Computed values

Q: What does r2SCAN+rVV10 give for trigonal PbAs2O6 (#162)?
A: The hole mass in the heaviest direction is 0.95 mₑ, the holes' distance to the next band at their edge is 1.63 eV, the electrons' least distance to the next band, among the states near their edge is 2.05 eV and the holes' least distance to the next band, among the states near their edge is 1.42 eV.

Task: estimate the DFT-r2SCAN result for triclinic LaCd2SbO6 (#2).
Answer: hole mass in the heaviest direction 6.75 mₑ, holes' distance to the next band at their edge 0.24 eV, electrons' least distance to the next band, among the states near their edge 2.51 eV, holes' least distance to the next band, among the states near their edge 0.16 eV, distance from the electrons' edge to the other spin's 0.00 eV and distance from the holes' edge to the other spin's 0.00 eV

Q: What does DFT-r2SCAN give for anatase-type SnO2 (I41/amd)?
A: The hole mass in the heaviest direction is 9.82 mₑ, the holes' distance to the next band at their edge is 0.00 eV, the electrons' least distance to the next band, among the states near their edge is 3.93 eV and the holes' least distance to the next band, among the states near their edge is 0.00 eV.

Q: What does r2SCAN+rVV10 give for triclinic PdSeBr2 (#2)?
A: The hole mass in the heaviest direction is 5.74 mₑ, the holes' distance to the next band at their edge is 0.07 eV, the electrons' least distance to the next band, among the states near their edge is 0.01 eV, the holes' least distance to the next band, among the states near their edge is 0.01 eV and the mean electron mass within the layers is 0.71 mₑ.

Q: What does DFT-r2SCAN give for AlSiTe3 (P-31m)?
A: The hole mass in the heaviest direction is 1.34 mₑ, the holes' distance to the next band at their edge is 0.14 eV, the electrons' least distance to the next band, among the states near their edge is 0.00 eV, the holes' least distance to the next band, among the states near their edge is 0.00 eV and the mean electron mass within the layers in r2SCAN is 0.40 mₑ.

Q: What does r2SCAN+rVV10 give for cotunnite-type SrH2 (Pnma)?
A: The hole mass in the heaviest direction is 5.49 mₑ, the holes' distance to the next band at their edge is 0.73 eV, the electrons' least distance to the next band, among the states near their edge is 0.00 eV and the holes' least distance to the next band, among the states near their edge is 0.24 eV.

Q: What does DFT-r2SCAN give for orthorhombic SrCaSn (#62)?
A: The hole mass in the heaviest direction is 2.22 mₑ, the density-of-states mass of the holes is 1.08 mₑ, the holes' distance to the next band at their edge is 0.36 eV, the holes' least distance to the next band, among the states near their edge is 0.14 eV, the contrast between the electrons' and the holes' directions is 49.6 and the mean mass of the heavier carrier is 0.57 mₑ.

Task: estimate the DFT-r2SCAN result for rhombohedral BiIrTe (#146).
Answer: hole mass in the heaviest direction 0.33 mₑ, holes' distance to the next band at their edge 0.66 eV, electrons' least distance to the next band, among the states near their edge 0.00 eV, holes' least distance to the next band, among the states near their edge 0.34 eV and complexity factor of the electrons in r2SCAN 4.5

Task: estimate the r2SCAN+rVV10 result for rhombohedral Bi3InS6 (#160).
Answer: hole mass in the heaviest direction 1.05 mₑ, holes' distance to the next band at their edge 0.58 eV, electrons' least distance to the next band, among the states near their edge 0.19 eV, holes' least distance to the next band, among the states near their edge 0.20 eV and greatest mass of either carrier in any direction 13.23 mₑ

Task: estimate the r2SCAN+rVV10 result for monoclinic Tl2HfSe3 (#11).
Answer: hole mass in the heaviest direction 0.95 mₑ, holes' distance to the next band at their edge 0.79 eV, electrons' least distance to the next band, among the states near their edge 0.00 eV, holes' least distance to the next band, among the states near their edge 0.62 eV, distance from the electrons' edge to the other spin's 0.00 eV and distance from the holes' edge to the other spin's 0.00 eV

Q: What does r2SCAN+rVV10 give for tetragonal Hg3Se2Br2 (#115)?
A: The hole mass in the heaviest direction is 1.68 mₑ, the holes' distance to the next band at their edge is 0.00 eV, the electrons' least distance to the next band, among the states near their edge is 2.23 eV, the holes' least distance to the next band, among the states near their edge is 0.00 eV and the mean electron mass within the layers is 0.07 mₑ.

Q: What does DFT-r2SCAN give for tetragonal AuCl (#138)?
A: The hole mass in the heaviest direction is 21.98 mₑ, the holes' distance to the next band at their edge is 0.00 eV, the electrons' least distance to the next band, among the states near their edge is 0.54 eV, the holes' least distance to the next band, among the states near their edge is 0.00 eV and the mean hole mass within the layers in r2SCAN is 0.50 mₑ.

Task: estimate the DFT-r2SCAN result for cubic pyrochlore Sc2Ge2O7.
Answer: hole mass in the heaviest direction 2.32 mₑ, holes' distance to the next band at their edge 0.18 eV, electrons' least distance to the next band, among the states near their edge 0.00 eV, holes' least distance to the next band, among the states near their edge 0.00 eV, distance from the electrons' edge to the other spin's 0.00 eV and distance from the holes' edge to the other spin's 0.00 eV

Q: What does DFT-r2SCAN give for orthorhombic Tl5TaO5 (#36)?
A: The hole mass in the heaviest direction is 1.61 mₑ, the holes' distance to the next band at their edge is 0.29 eV, the electrons' least distance to the next band, among the states near their edge is 0.30 eV, the holes' least distance to the next band, among the states near their edge is 0.07 eV, the distance from the electrons' edge to the other spin's is 0.00 eV and the distance from the holes' edge to the other spin's is 0.00 eV.

Q: What does DFT-r2SCAN give for monoclinic SbAsO4 (#11)?
A: The hole mass in the heaviest direction is 6.73 mₑ, the holes' distance to the next band at their edge is 0.00 eV, the electrons' least distance to the next band, among the states near their edge is 0.00 eV, the holes' least distance to the next band, among the states near their edge is 0.00 eV, the distance from the electrons' edge to the other spin's is 0.00 eV and the distance from the holes' edge to the other spin's is 0.00 eV.

Q: What does r2SCAN+rVV10 give for α-SnS (Pnma)?
A: The hole mass in the heaviest direction is 3.65 mₑ, the holes' distance to the next band at their edge is 0.21 eV, the electrons' least distance to the next band, among the states near their edge is 0.72 eV, the holes' least distance to the next band, among the states near their edge is 0.00 eV and the mean mass of the heavier carrier is 0.48 mₑ.
When it is measured, the hole mass is 0.95 m_e (orthorhombic, density-of-states).

Q: What does a calculation of effective masses (r2SCAN on HSE06's structure, without spin-orbit coupling) give for inverse spinel Mg2SnO4 (#74) (remark: or more)?
A: The hole mass in the heaviest direction is 50 mₑ.

Task: estimate the DFT-r2SCAN result for orthorhombic MgGa2Si2O8 (#64).
Answer: hole mass in the heaviest direction 36.51 mₑ, holes' distance to the next band at their edge 0.06 eV, electrons' least distance to the next band, among the states near their edge 2.55 eV, holes' least distance to the next band, among the states near their edge 0.00 eV, distance from the electrons' edge to the other spin's 0.00 eV and distance from the holes' edge to the other spin's 0.00 eV

Task: estimate the r2SCAN+rVV10 result for TlFeS2 (C2/m).
Answer: hole mass in the heaviest direction 4.55 mₑ, holes' distance to the next band at their edge 0.32 eV, electrons' least distance to the next band, among the states near their edge 0.00 eV and holes' least distance to the next band, among the states near their edge 0.06 eV

Task: estimate the DFT-r2SCAN result for monoclinic MgP4 (#14).
Answer: hole mass in the heaviest direction 1.06 mₑ, holes' distance to the next band at their edge 0.59 eV, electrons' least distance to the next band, among the states near their edge 0.69 eV, holes' least distance to the next band, among the states near their edge 0.50 eV, distance from the electrons' edge to the other spin's 0.00 eV and distance from the holes' edge to the other spin's 0.00 eV

Q: What does r2SCAN+rVV10 give for tetragonal SiTe2 (#122)?
A: The hole mass in the heaviest direction is 0.69 mₑ, the holes' distance to the next band at their edge is 0.46 eV, the electrons' least distance to the next band, among the states near their edge is 0.00 eV and the holes' least distance to the next band, among the states near their edge is 0.39 eV.

Q: What does r2SCAN+rVV10 give for SrAlSiH (P3m1)?
A: The hole mass in the heaviest direction is 0.69 mₑ, the holes' distance to the next band at their edge is 0.22 eV, the electrons' least distance to the next band, among the states near their edge is 1.39 eV and the holes' least distance to the next band, among the states near their edge is 0.16 eV.

Task: estimate the r2SCAN+rVV10 result for tetragonal CrSBr (#131).
Answer: hole mass in the heaviest direction 2.58 mₑ, holes' distance to the next band at their edge 0.33 eV, electrons' least distance to the next band, among the states near their edge 0.17 eV and holes' least distance to the next band, among the states near their edge 0.21 eV

Task: estimate the DFT-r2SCAN result for Tl3BO3 (P63/m).
Answer: hole mass in the heaviest direction 1.37 mₑ, holes' distance to the next band at their edge 1.22 eV, electrons' least distance to the next band, among the states near their edge 0.17 eV and holes' least distance to the next band, among the states near their edge 0.94 eV